gray As, gap: HSE06
functional: Meep, on r2SCAN+D4
two-pitch best-focus delta of the mask: 14.2 nm
contrast for dense lines and spaces on the mask: 91.4 %